- Ca2Pt7ZnP3 in I-4m2: r²SCAN occupation n_5d per Pt atom 9.0, normalized first moment of the occupied Pt 5d projected density of states about EF -3.74 eV, occupation n_3d per Zn atom 10, normalized first moment of the occupied Zn 3d projected density of states about EF -7.17 eV, occupation n_3p per P atom 3.8, normalized first moment of the occupied P 3p projected density of states about EF -4.96 eV
- CsCuGaF6 in Imma: r²SCAN+U occupation n_4p per Ga atom 0.6, centre of gravity of the occupied Ga 4p states with respect to the top of the valence band -4.55 eV, occupation n_2p per F atom 5.7, centre of gravity of the occupied F 2p states with respect to the top of the valence band -3.01 eV
- Cr2Fe3Rh4 in C2/m: r²SCAN occupation n_3d per Cr atom 4.9, normalized first moment of the occupied Cr 3d projected density of states about EF -2.42 eV, occupation n_3d per Fe atom 6.6, normalized first moment of the occupied Fe 3d projected density of states about EF -3.27 eV, occupation n_4d per Rh atom 8.3, normalized first moment of the occupied Rh 4d projected density of states about EF -3.05 eV
- Sc6RuIr5 in Cmmm: r²SCAN occupation n_3d per Sc atom 1.9, normalized first moment of the occupied Sc 3d projected density of states about EF -2.60 eV, occupation n_4d per Ru atom 7.5, normalized first moment of the occupied Ru 4d projected density of states about EF -1.90 eV, occupation n_5d per Ir atom 8.1, normalized first moment of the occupied Ir 5d projected density of states about EF -2.86 eV
- BaMg9Pt2 in I4_1/amd: r²SCAN occupation n_5p per Ba atom 6.0, normalized first moment of the occupied Ba 5p projected density of states about EF -13.95 eV, occupation n_5d per Pt atom 9.5, normalized first moment of the occupied Pt 5d projected density of states about EF -3.25 eV
- C16H11NO2 in P-1: r²SCAN+rVV10 occupation n_2p per C atom 2.7, centre of gravity of the occupied C 2p states with respect to the top of the valence band -4.95 eV, occupation n_1s per H atom 0.7, centre of gravity of the occupied H 1s states with respect to the top of the valence band -6.15 eV, occupation n_2p per O atom 4.6, centre of gravity of the occupied O 2p states with respect to the top of the valence band -3.88 eV
- Hg-1223 (Ba2Ca2Cu3HgO8): r²SCAN+U occupation n_5p per Ba atom 5.9, centre of gravity of the occupied Ba 5p states with respect to the top of the valence band -11.80 eV, occupation n_3d per Cu atom 9.2, centre of gravity of the occupied Cu 3d states with respect to the top of the valence band -4.09 eV, occupation n_5d per Hg atom 9.6, centre of gravity of the occupied Hg 5d states with respect to the top of the valence band -7.93 eV
- NbSnSb in Fmmm: r²SCAN occupation n_5s per Sb atom 1.6, normalized first moment of the occupied Sb 5s projected density of states about EF -9.79 eV, occupation n_5p per Sb atom 3.2, normalized first moment of the occupied Sb 5p projected density of states about EF -3.46 eV
- Ag3MnF8 in R-3: r²SCAN+U occupation n_4d per Ag atom 9.7, normalized first moment of the occupied Ag 4d projected density of states about EF -1.79 eV, occupation n_3d per Mn atom 4.6, normalized first moment of the occupied Mn 3d projected density of states about EF -5.58 eV, occupation n_2p per F atom 5.6, normalized first moment of the occupied F 2p projected density of states about EF -4.49 eV
- Zn2MnAl3S8 in R-3m: r²SCAN occupation n_3d per Zn atom 10, normalized first moment of the occupied Zn 3d projected density of states about EF -7.38 eV, occupation n_3d per Mn atom 5.2, normalized first moment of the occupied Mn 3d projected density of states about EF -3.72 eV, occupation n_3p per Al atom 1.7, occupation n_3p per S atom 4.9
- Ba3P3O10Cl in Pca2_1: r²SCAN occupation n_5p per Ba atom 6.0, centre of gravity of the occupied Ba 5p states with respect to the top of the valence band -10.07 eV, occupation n_3p per P atom 1.1, centre of gravity of the occupied P 3p states with respect to the top of the valence band -5.13 eV, occupation n_2p per O atom 5.1, centre of gravity of the occupied O 2p states with respect to the top of the valence band -2.56 eV
- SrAgZnSn2 in I-4m2: r²SCAN occupation n_4d per Ag atom 9.8, normalized first moment of the occupied Ag 4d projected density of states about EF -5.27 eV, occupation n_3d per Zn atom 10, normalized first moment of the occupied Zn 3d projected density of states about EF -7.70 eV, occupation n_5s per Sn atom 1.6, normalized first moment of the occupied Sn 5s projected density of states about EF -7.71 eV
- LaAu6In2 in Immm: r²SCAN occupation n_5s per In atom 1.4, normalized first moment of the occupied In 5s projected density of states about EF -5.41 eV, occupation n_5p per In atom 2.2, normalized first moment of the occupied In 5p projected density of states about EF -3.70 eV
- CsNaTl2Br8 in I-4: r²SCAN+rVV10 occupation n_5p per Cs atom 6.0, centre of gravity of the occupied Cs 5p states with respect to the top of the valence band -6.17 eV, occupation n_6s per Tl atom 1.1, centre of gravity of the occupied Tl 6s states with respect to the top of the valence band -5.67 eV, occupation n_6p per Tl atom 1.4, occupation n_4p per Br atom 5.4
- CoNi6Al in P4/mmm: r²SCAN occupation n_3d per Co atom 7.7, normalized first moment of the occupied Co 3d projected density of states about EF -3.02 eV, occupation n_3d per Ni atom 8.8, normalized first moment of the occupied Ni 3d projected density of states about EF -2.31 eV, occupation n_3p per Al atom 2.5, normalized first moment of the occupied Al 3p projected density of states about EF -4.43 eV
- Pt2AuZn4 in Cmmm: r²SCAN occupation n_5d per Pt atom 9.3, normalized first moment of the occupied Pt 5d projected density of states about EF -3.71 eV, occupation n_5d per Au atom 9.8, normalized first moment of the occupied Au 5d projected density of states about EF -5.38 eV, occupation n_3d per Zn atom 10, normalized first moment of the occupied Zn 3d projected density of states about EF -7.65 eV
- Rb6AuBr5 in C2/m: r²SCAN+rVV10 occupation n_4p per Rb atom 6.0, centre of gravity of the occupied Rb 4p states with respect to the top of the valence band -9.55 eV, occupation n_5d per Au atom 10, centre of gravity of the occupied Au 5d states with respect to the top of the valence band -0.85 eV, occupation n_4p per Br atom 5.8, centre of gravity of the occupied Br 4p states with respect to the top of the valence band -1.23 eV
- BaNiCuP2 in I-4m2: r²SCAN occupation n_3p per P atom 4.3, normalized first moment of the occupied P 3p projected density of states about EF -3.55 eV
- Y11Ir4In9 in Cmmm: r²SCAN occupation n_5p per In atom 2.3, normalized first moment of the occupied In 5p projected density of states about EF -2.23 eV
- Mg16Al12Sn in Cm: r²SCAN occupation n_3p per Al atom 3.0, normalized first moment of the occupied Al 3p projected density of states about EF -3.31 eV, occupation n_5s per Sn atom 1.6, normalized first moment of the occupied Sn 5s projected density of states about EF -7.35 eV, occupation n_5p per Sn atom 3.3, normalized first moment of the occupied Sn 5p projected density of states about EF -3.45 eV
- Ba2RhIrN2 in Pmmm: r²SCAN occupation n_5p per Ba atom 6.0, normalized first moment of the occupied Ba 5p projected density of states about EF -12.99 eV, occupation n_4d per Rh atom 8.0, normalized first moment of the occupied Rh 4d projected density of states about EF -2.21 eV, occupation n_5d per Ir atom 7.7, normalized first moment of the occupied Ir 5d projected density of states about EF -2.38 eV
- RbTlSO4 in Cmcm: r²SCAN occupation n_4p per Rb atom 6.0, centre of gravity of the occupied Rb 4p states with respect to the top of the valence band -9.39 eV, occupation n_6s per Tl atom 1.9, centre of gravity of the occupied Tl 6s states with respect to the top of the valence band -2.89 eV, occupation n_6p per Tl atom 0.5, centre of gravity of the occupied Tl 6p states with respect to the top of the valence band -4.64 eV
- Y2InAl2 in Cmmm: r²SCAN occupation n_4d per Y atom 2.2, normalized first moment of the occupied Y 4d projected density of states about EF -1.75 eV, occupation n_5s per In atom 1.1, normalized first moment of the occupied In 5s projected density of states about EF -5.73 eV, occupation n_5p per In atom 2.2, normalized first moment of the occupied In 5p projected density of states about EF -2.10 eV
- LaAgZn3 in Cmcm: r²SCAN occupation n_5d per La atom 2.7, normalized first moment of the occupied La 5d projected density of states about EF -1.82 eV, occupation n_4f per La atom 0.2, normalized first moment of the occupied La 4f projected density of states about EF -1.39 eV, occupation n_4d per Ag atom 9.8, normalized first moment of the occupied Ag 4d projected density of states about EF -5.10 eV
- Sr6Bi2Ga12O27 in R3: r²SCAN occupation n_4p per Ga atom 0.8, centre of gravity of the occupied Ga 4p states with respect to the top of the valence band -3.27 eV, occupation n_2p per O atom 5.0, centre of gravity of the occupied O 2p states with respect to the top of the valence band -2.10 eV
- RbK2Br3 in Immm: r²SCAN+rVV10 occupation n_4p per Rb atom 6.0, centre of gravity of the occupied Rb 4p states with respect to the top of the valence band -8.65 eV, occupation n_3p per K atom 6.0, centre of gravity of the occupied K 3p states with respect to the top of the valence band -11.48 eV, occupation n_4p per Br atom 5.8, centre of gravity of the occupied Br 4p states with respect to the top of the valence band -0.46 eV
- TlGdMo2O8 in P-3m1: r²SCAN occupation n_6s per Tl atom 1.9, centre of gravity of the occupied Tl 6s states with respect to the top of the valence band -1.96 eV, occupation n_6p per Tl atom 0.4, centre of gravity of the occupied Tl 6p states with respect to the top of the valence band -2.45 eV, occupation n_5d per Gd atom 1.1, centre of gravity of the occupied Gd 5d states with respect to the top of the valence band -2.78 eV
- RaSrLaBiO6 in P-1: r²SCAN occupation n_6p per Bi atom 1.1, centre of gravity of the occupied Bi 6p states with respect to the top of the valence band -3.25 eV, occupation n_2p per O atom 5.0, centre of gravity of the occupied O 2p states with respect to the top of the valence band -1.22 eV
- RhPtBi2 in Pm: r²SCAN occupation n_6p per Bi atom 3.0, normalized first moment of the occupied Bi 6p projected density of states about EF -3.74 eV
- La2Ni4Cu5 in Fmmm: r²SCAN occupation n_3d per Cu atom 9.7, normalized first moment of the occupied Cu 3d projected density of states about EF -3.15 eV
- Sn8Sb3 in R-3m: r²SCAN+rVV10 occupation n_5p per Sb atom 3.3, normalized first moment of the occupied Sb 5p projected density of states about EF -2.99 eV
- Sc2Ni3Ge4 in Cmce: r²SCAN occupation n_4p per Ge atom 3.0, normalized first moment of the occupied Ge 4p projected density of states about EF -3.79 eV